AuCu3-type YbIn3, In–Yb antisite pair, charge: 0 by r2SCAN meta-GGA → close anti-site pair energy 2.22 eV
4H-BaRuO3, Ba–Ru antisite pair, charge: 0 by r2SCAN meta-GGA (remark: ends as another defect, in which an exchanged atom lies far from the site that it was given) → close anti-site pair energy 6.64 eV
PdSn3 (space group Cmce), Pd–Sn antisite pair, charge: 0 by r2SCAN meta-GGA → close anti-site pair energy 1.64 eV
ZrCo2Si2 (space group I4/mmm), Co and Si on each other's sites, charge: 0 by r2SCAN meta-GGA → close anti-site pair energy 2.77 eV
A15 Nb3Ga (space group Pm-3n), Ga–Nb antisite pair, charge: 0 by r2SCAN meta-GGA → close anti-site pair energy -0.09 eV
SmCo2In (space group Pmma), Co–In antisite pair, charge: 0 by r2SCAN meta-GGA → close anti-site pair energy 1.18 eV
Mg8Rh4B (space group Fd-3m), Mg–Rh antisite pair, charge: 0 by r2SCAN meta-GGA → close anti-site pair energy 2.19 eV
Hf3Ge (space group P4_2/n), Ge–Hf antisite pair, charge: 0 by r2SCAN meta-GGA → close anti-site pair energy 3.27 eV
Sr2Pd2In (space group C2/c), In and Pd on each other's sites, charge: 0 by r2SCAN meta-GGA → close anti-site pair energy 1.03 eV
thortveitite-type In2Ge2O7 (space group C2/m), Ge–In antisite pair, charge: 0 by r2SCAN meta-GGA → close anti-site pair energy 2.34 eV
Ta4C3N (space group Pm-3m), C and N on each other's sites, charge: 0 by r2SCAN meta-GGA → close anti-site pair energy -0.43 eV